GGA-PBEsol gives hcp platinum in P63/mmc a unit cell volume of 30.19 Å³ and a number of atoms in the cell of 2.
PET-MAD-S 1.6 (machine-learned potential) predicts that In6PSb5 in C222 has a unit cell volume (Z = 2) of 797.6 Å³ and a volume per atom of 33.23 Å³.
GGA-PBEsol predicts that Ru3Pt5 in P4/mmm has a unit cell volume of 114.9 Å³ and a number of formula units Z of 1.
GGA-PBEsol predicts that trigonal tellurium in P3121 has a unit cell volume of 99.30 Å³ and a number of atoms in the cell of 3.
TPSS predicts that CrSi in P213 has a unit cell volume (Z = 4) of 94.45 Å³ and a volume per atom of 11.81 Å³.
GGA-PBEsol predicts that Fe5Tl in P4/mmm has a unit cell volume of 76.89 Å³ and a number of formula units Z of 1.
HSE06 gives Mg3Zn2Se2Te3 in Imm2 a unit cell volume of 580.8 Å³ and a number of formula units Z of 2.
PET-OMat-S (machine-learned potential) predicts that AlAsGaN in Pmm2 has a unit cell volume (Z = 1) of 66.27 Å³.
r²SCAN gives ZnAs2 in P21/c a unit cell volume (24 atoms) of 558.2 Å³.
MACE-MPA-0 (machine-learned potential) predicts that AlBi2MnO6 in R3 has a unit cell volume (hexagonal axes) of 370.6 Å³ and a number of formula units Z of 3.
r²SCAN gives Cd3HgS2Te2 in P3m1 a unit cell volume of 241.6 Å³, a number of formula units Z of 1 and a volume per atom of 30.20 Å³.
HSE06 gives MgO4Zn3 in Pm a unit cell volume of 95.25 Å³ and a number of formula units Z of 1.